With DFT (r2SCAN), we obtain for InNaSi2O6 in C2/c, No. 15 a constant-volume heat capacity at 50 K of 22 J/(mol K), a constant-volume heat capacity at 100 K of 67 J/(mol K), a constant-volume heat capacity at 200 K of 131 J/(mol K), a constant-volume heat capacity at 298 K of 169 J/(mol K), a constant-volume heat capacity at 600 K of 219 J/(mol K) and a constant-volume heat capacity at 1000 K of 237 J/(mol K).

Calculations on CdAg2GeS4 in Pna21, No. 33 with DFT (r2SCAN) yield a constant-volume heat capacity at 50 K of 72.0 J/(mol K), a constant-volume heat capacity at 100 K of 120.0 J/(mol K), a constant-volume heat capacity at 200 K of 167.2 J/(mol K), a constant-volume heat capacity at 298 K of 183.2 J/(mol K), a constant-volume heat capacity at 600 K of 195.2 J/(mol K) and a constant-volume heat capacity at 1000 K of 197.6 J/(mol K).

Calculations on ordered CaTe0.5Se0.5 in R-3m, No. 166 with r2SCAN+rVV10 yield a constant-volume heat capacity at 50 K of 17.8 J/(mol K), a constant-volume heat capacity at 100 K of 35.6 J/(mol K), a constant-volume heat capacity at 200 K of 45.6 J/(mol K), a constant-volume heat capacity at 298 K of 47.8 J/(mol K), a constant-volume heat capacity at 600 K of 49.4 J/(mol K) and a constant-volume heat capacity at 1000 K of 49.6 J/(mol K).

Calculations on ZnGaSnSb3 in Imm2 with r2SCAN+rVV10 yield a constant-volume heat capacity at 50 K of 61.2 J/(mol K), a constant-volume heat capacity at 100 K of 108.6 J/(mol K), a constant-volume heat capacity at 200 K of 136.8 J/(mol K), a constant-volume heat capacity at 298 K of 143.4 J/(mol K), a constant-volume heat capacity at 600 K of 148.2 J/(mol K) and a constant-volume heat capacity at 1000 K of 149.4 J/(mol K).

With DFT (r2SCAN), we obtain for TiGa4O8 in C2/m, No. 12 a constant-volume heat capacity at 50 K of 25 J/(mol K), a constant-volume heat capacity at 100 K of 86 J/(mol K), a constant-volume heat capacity at 200 K of 182 J/(mol K), a constant-volume heat capacity at 298 K of 237 J/(mol K), a constant-volume heat capacity at 600 K of 296 J/(mol K) and a constant-volume heat capacity at 1000 K of 313 J/(mol K).

Calculations on δ-Sb2Te with r2SCAN+rVV10 yield a constant-volume heat capacity at 50 K of 42.9 J/(mol K), a constant-volume heat capacity at 100 K of 63.3 J/(mol K), a constant-volume heat capacity at 200 K of 71.7 J/(mol K), a constant-volume heat capacity at 298 K of 73.2 J/(mol K), a constant-volume heat capacity at 600 K of 74.4 J/(mol K) and a constant-volume heat capacity at 1000 K of 74.7 J/(mol K).

With DFT (r2SCAN), we obtain for HfMgN2 in R-3m, No. 166 a constant-volume heat capacity at 50 K of 9.6 J/(mol K), a constant-volume heat capacity at 100 K of 27.6 J/(mol K), a constant-volume heat capacity at 200 K of 58.8 J/(mol K), a constant-volume heat capacity at 298 K of 75.6 J/(mol K), a constant-volume heat capacity at 600 K of 92.4 J/(mol K) and a constant-volume heat capacity at 1000 K of 97.2 J/(mol K).

With DFT (r2SCAN), we obtain for AlSiO3 in P-31m, No. 162 a constant-volume heat capacity at 50 K of 2.5 J/(mol K), a constant-volume heat capacity at 100 K of 15.5 J/(mol K), a constant-volume heat capacity at 200 K of 51.0 J/(mol K), a constant-volume heat capacity at 298 K of 76.5 J/(mol K), a constant-volume heat capacity at 600 K of 108.0 J/(mol K) and a constant-volume heat capacity at 1000 K of 118.0 J/(mol K).

Calculations on Cr3Sr5O12F in P21, No. 4 with r2SCAN+U yield a constant-volume heat capacity at 50 K of 99 J/(mol K), a constant-volume heat capacity at 100 K of 225 J/(mol K), a constant-volume heat capacity at 200 K of 353 J/(mol K), a constant-volume heat capacity at 298 K of 414 J/(mol K), a constant-volume heat capacity at 600 K of 485 J/(mol K) and a constant-volume heat capacity at 1000 K of 508 J/(mol K).

With DFT (r2SCAN), we obtain for Zn4KSbO7 in P63mc, No. 186 a constant-volume heat capacity at 50 K of 53 J/(mol K), a constant-volume heat capacity at 100 K of 126 J/(mol K), a constant-volume heat capacity at 200 K of 211 J/(mol K), a constant-volume heat capacity at 298 K of 256 J/(mol K), a constant-volume heat capacity at 600 K of 303 J/(mol K) and a constant-volume heat capacity at 1000 K of 316 J/(mol K).

Calculations on yttrium oxide fluoride (YOF) in P21/c, No. 14 with DFT (r2SCAN) yield a constant-volume heat capacity at 50 K of 8.7 J/(mol K), a constant-volume heat capacity at 100 K of 26.7 J/(mol K), a constant-volume heat capacity at 200 K of 51.3 J/(mol K), a constant-volume heat capacity at 298 K of 61.8 J/(mol K), a constant-volume heat capacity at 600 K of 71.1 J/(mol K) and a constant-volume heat capacity at 1000 K of 73.5 J/(mol K).

Calculations on Bi4RuI2 in I4/m, No. 87 with r2SCAN+rVV10 yield a constant-volume heat capacity at 50 K of 107.1 J/(mol K), a constant-volume heat capacity at 100 K of 147.7 J/(mol K), a constant-volume heat capacity at 200 K of 166.6 J/(mol K), a constant-volume heat capacity at 298 K of 170.8 J/(mol K), a constant-volume heat capacity at 600 K of 173.6 J/(mol K) and a constant-volume heat capacity at 1000 K of 174.3 J/(mol K).

Calculations on Tm2SrO4 in Pnma, No. 62 with DFT (r2SCAN) yield a constant-volume heat capacity at 50 K of 28.0 J/(mol K), a constant-volume heat capacity at 100 K of 69.3 J/(mol K), a constant-volume heat capacity at 200 K of 121.8 J/(mol K), a constant-volume heat capacity at 298 K of 145.6 J/(mol K), a constant-volume heat capacity at 600 K of 165.9 J/(mol K) and a constant-volume heat capacity at 1000 K of 171.5 J/(mol K).

Calculations on Zr2MgN in R-3m, No. 166 with DFT (r2SCAN) yield a constant-volume heat capacity at 50 K of 15.2 J/(mol K), a constant-volume heat capacity at 100 K of 46.0 J/(mol K), a constant-volume heat capacity at 200 K of 75.6 J/(mol K), a constant-volume heat capacity at 298 K of 86.8 J/(mol K), a constant-volume heat capacity at 600 K of 96.0 J/(mol K) and a constant-volume heat capacity at 1000 K of 98.4 J/(mol K).

With r2SCAN+U, we obtain for h-triiron tetraoxide (Fe3O4) in Cmcm, No. 63 a constant-volume heat capacity at 50 K of 16.8 J/(mol K), a constant-volume heat capacity at 100 K of 53.2 J/(mol K), a constant-volume heat capacity at 200 K of 111.3 J/(mol K), a constant-volume heat capacity at 298 K of 139.3 J/(mol K), a constant-volume heat capacity at 600 K of 164.5 J/(mol K) and a constant-volume heat capacity at 1000 K of 170.8 J/(mol K). In the lab, Fe3O4 (Fd-3m) shows a heat capacity of 147.23 J/(mol K) (298 K).

Calculations on SrOs2P2 in I4/mmm with DFT (r2SCAN) yield a constant-volume heat capacity at 50 K of 35.5 J/(mol K), a constant-volume heat capacity at 100 K of 67.0 J/(mol K), a constant-volume heat capacity at 200 K of 99.5 J/(mol K), a constant-volume heat capacity at 298 K of 111.5 J/(mol K), a constant-volume heat capacity at 600 K of 121.0 J/(mol K) and a constant-volume heat capacity at 1000 K of 123.5 J/(mol K).